Computed values

With r2SCAN, we obtain for Y2PS in R-3m a ρ(300 K) for 8 nm × 8 nm wire (r2SCAN, SOC-corrected where applicable) of 34.6 uOhm cm, a Drude relaxation time at 300 K (r2SCAN, with any spin-orbit correction) of 12.2 fs, a r2SCAN Ziman electron-phonon resistivity at 77 K, SOC-corrected where applicable of 1.86 uOhm cm, a bare plasma frequency from the r2SCAN functional, after any correction for spin-orbit effects of 5.18 eV, a r2SCAN phonon-limited temperature coefficient of resistivity α at 300 K with any correction for spin-orbit coupling of 0.379 % per K and a resistivity along the most resistive direction divided by that along the least resistive (r²SCAN, any spin-orbit correction included) of 1.12.